Calculated properties

Calculations on B1 HfN with r2SCAN meta-GGA yield a surface energy of the lowest termination of the easiest face at the N-rich limit of 1.64 J/m² and a work function of the lowest termination of the easiest face at the N-rich limit of 2.11 eV.

Calculations on SrScF5 (Immm, #71) with r2SCAN meta-GGA yield an energy above hull of 61 meV/atom, a cohesive energy of 5.67 eV/atom and a density of 3.09 g/cm³.

Calculations on Sc5GaTe4 (I4/m, #87) with r2SCAN meta-GGA yield a bulk modulus of 64 GPa.

With r2SCAN with HSE06 band edges, we obtain for GaHf on a-ZrO2 (remark: a learned potential made the glass; doubtful) a hole barrier of 4.11 eV.

With r2SCAN meta-GGA, we obtain for Sr3Mg2Ag4 (C2/m, #12) a unscreened plasma energy of free electrons of 4.35 eV, a least unscreened plasma energy over polarisations of 3.13 eV, a lowest plasmon of 4.28 eV, a width of clear window above plasmon of 0.00 eV, a plasmonic quality −ε1/ε2 at 633 nm of 1.4 and a sunlight absorbed by an opaque piece of 24 %.

With AK13, we obtain for KLiGeF6 (P312, #149) a mean electronic relative permittivity of 1.748, a long-wavelength refractive index (mean over directions) of 1.322 and a birefringence (extraordinary less ordinary index) of -0.009.

With r2SCAN+rVV10, we obtain for Bi3SbAs4 (Pm-3m, #221) a bulk modulus of 73 GPa.

With GGA-PBEsol, we obtain for the FrYO2(11-20) surface (P63/mmc, #194) (8.9-Å-thick slab) a surface ionization energy of 2.7 eV.

Calculations on K2NiTe2 (Immm) with r2SCAN+rVV10 shifted to the HSE06 gap yield a calculated onset above band gap of 1.43 eV, an onset of direct absorption at 10 per μm of 2.93 eV, a direct absorption at 589 nm of 0.00 per μm and an efficiency of an ideal solar cell 0.5 μm thick by direct absorption of 4.5 %.

Calculations on Sc5PSe5 (C2/m, #12) with r2SCAN meta-GGA yield a formation energy of -1.9 eV per atom.

Calculations on monoclinic ZrO2 (P21/c) with rigid-ion Morse (force field) (remark: doubtful) yield an energy relative to the P42/nmc structure of -12.64 meV/atom.

With r2SCAN+rVV10, we obtain for the Ca2Sb(101) surface (I4/mmm, #139) (outermost layer half a layer of Ca, subsurface Ca and Sb) a surface energy of 0.8 J/m².

Calculations on Cu3AsSe2S2 (Fmm2) with r2SCAN+SOC (remark: The undoped crystal's own electrons and holes change the coefficient by 10 μV/K or more up to 10²¹ per cm³ at 300 K, up to 10²¹ at 600 K and up to 10²¹ at 900 K, and the second set's often at heavier doping and lower temperature too. Those values hang on the overlap, and on giving electrons and holes the same relaxation time. r2SCAN can close a real gap) yield a undoped Seebeck coefficient (300 K) of 29 μV/K, a undoped Seebeck coefficient (600 K) of 44 μV/K and a undoped Seebeck coefficient (900 K) of 50 μV/K.

Calculations on a H interstitial (H_i) in Ba2LaTaO6 (C2/m, #12) (growth conditions giving the lowest defect formation energy) with r2SCAN with HSE06 band edges yield a formation energy with Fermi level at valence band top (charge +1) of -1.76 eV and a formation energy with Fermi level at valence band top (charge -1) of 5.84 eV.

With r2SCAN meta-GGA, we obtain for the Ba9In4(110) surface (I4/m, #87) (outermost layer half a layer of Ba, subsurface Ba and In) a tensile surface stress averaged over directions of 0.3 N/m.

Calculations on Rb4CdPu3S8 (R-3m, #166) with r2SCAN+rVV10 yield a site moments (Pu) of 4.51 μB.

Calculations on a Cd-on-Te antisite defect (CdTe) in MgCd4Te5 (I-4m2, #119) (2c site (0, 0.5, 0.25)) with r2SCAN+rVV10 with HSE06 band edges (remark: further charges may be stable) yield a unpaired electrons (charge +2) of 0.00, a unpaired electrons (charge 0) of 0.00 and a unpaired electrons (charge -1) of 1.

Calculations on C14H12O5 (P-1, #2) with r2SCAN+rVV10 yield a mean Bader basin volume (C) of 8.7 Å³, a mean Bader basin volume (H) of 6.4 Å³ and a mean Bader basin volume (O) of 16.0 Å³.

With r2SCAN+rVV10+SOC, we obtain for a 2D form of ZrBrCl (remark: doubtful) an ionization energy of 4.2 eV.

With r2SCAN meta-GGA, we obtain for gamma-PbGe4O9 a refractive indices for light polarised (at θ = 39° from z and φ = 180° from x) of 1.871, a refractive indices for light polarised (along b) of 1.940 and a refractive indices for light polarised (at θ = 51° from z and φ = 0° from x) of 1.949. Experiment gives PbGe4O9 (otjisumeite) a refractive index of 1.92 (single crystal, at 589 nm, least principal value).

Calculations on In2Ga2BAs5 (I-4m2, #119) with PET-OMAD-S (machine-learned potential) yield a bulk modulus of 67 GPa.

With r2SCAN+rVV10 with HSE06 band edges, we obtain for a S interstitial (S_i) in Mg2TeS (P3m1, #156) (growth conditions giving the lowest defect formation energy) (remark: further charges may be stable) a formation energy with Fermi level in mid gap of 2.26 eV.

With r2SCAN meta-GGA, we obtain for ErAl3 (Pm-3m) a plasma frequency of 6.22 eV, a rms Fermi velocity of 10.2 ×10⁵ m/s and a resistivity times mean free path of 13.8 ×10⁻¹⁶ Ω m².

With r2SCAN meta-GGA, we obtain for Sc6ZnP2Se3 (C2/m, #12) a mean Bader basin volume (Sc) of 11.3 Å³, a mean Bader basin volume (Zn) of 27.8 Å³, a mean Bader basin volume (P) of 27.8 Å³ and a mean Bader basin volume (Se) of 29.0 Å³.

Calculations on In2GaTeSe2 (P3m1, #156) with r2SCAN+D3(BJ) yield a lattice constant a of 4.037 Å and a lattice constant c of 25.32 Å.

With GGA-PBEsol, we obtain for the SrTe2(100) surface (I4/mcm, #140) (10.4-Å-thick slab) a surface ionization energy of 4.7 eV.

Calculations on V4Co5Sb5 (I-4, #82) (for T = 300 K) with r2SCAN meta-GGA yield a lattice thermal conductivity within one 100 nm grain (a) of 5.4 W/(m K), a lattice thermal conductivity within one 100 nm grain (b) of 5.4 W/(m K) and a lattice thermal conductivity within one 100 nm grain (c) of 6.6 W/(m K).

Calculations on Sr2Ag2Ge (C2/c, #15) with r2SCAN meta-GGA yield an elastic constant (C46) of 3.3 GPa.

With r2SCAN+U, we obtain for K2MgMnF6 (P4/mmm, #123) a volume of 14 Å³ per atom.

With r2SCAN meta-GGA, we obtain for LiMnH3 (Pmmn, #59) a volume of 7 Å³ per atom.

Calculations on an Al vacancy defect (VAl) in Al4CO4 (Cmc21, #36) (Wyckoff site 8b, x = 0.23, y = 0.34, z = 0.79) with r2SCAN with HSE06 band edges (remark: further charges may be stable) yield an emission width at 300 K (hole capture at charge 0) of 0.84 eV.

Calculations on Hf2Co2Ir2GaAl (P-4m2, #115) with r2SCAN meta-GGA yield a formation energy of -0.8 eV per atom.